Cu$_3$P$_{11}$ in Cm, monoclinic by r2SCAN -> E$_{nonpolar}$ − E$_{polar}$ 141 meV/atom